Computed values

PBEsol predicts that Ti3W4 (space group Fmm2, no. 42) has a unit cell volume of 443.4 Å³ and a number of formula units Z of 4.